First-principles data

Compound; Symmetry; System; Method; Remark; Substitution energy E_sub [eV]
Au2Cu; I4/mmm; Hg substituting for Au, 1 in 18; PBEsol+D3(BJ)-ATM; doubtful; 0.13
2H-CuAlO2; P63/mmc; P substituting for O, 1 in 16; DFT (PBEsol); -; 7.58
epsilon-indium monoselenide; -; substitutional rhodium impurity at the indium site (RhIn) (site 2 of 2), 1 in 16; DFT (r2SCAN); doubtful: it includes the strain energy of another functional's geometry; 2.29
Zn3Hg3Cd2S8; P-4; substitutional aluminum impurity at the zinc site (AlZn) (site 1 of 2), 1 in 6; DFT (PBEsol); -; -0.19
Zn4AgLa2Ge3; C222; substitutional aluminum impurity at the germanium site (AlGe) (4-fold site), 1 in 9; hybrid DFT (HSE06); doubtful: it includes the strain energy of another functional's geometry; -0.04
KNaSr2Cl6; R3; Rb substituting for K, 1 in 4; hybrid DFT (HSE06); doubtful: it includes the strain energy of another functional's geometry; 0.05
silicon-III; -; iridium substitutional (IrSi), 1 in 64; r²SCAN+rVV10; doubtful; -0.19
fluorite-type In2Pt; -; substitutional arsenic impurity at the platinum site (AsPt), 1 in 8; DFT (r2SCAN); -; 1.07